HSE gives Nb₉MoO₂₅ (No. 5) a largest eigenvalue of the hole effective mass tensor of 27 m0, a density of states effective mass of holes of 5.2 m0 and a hole effective density of states (Nv) at 300 K of 3e+20 cm^-3.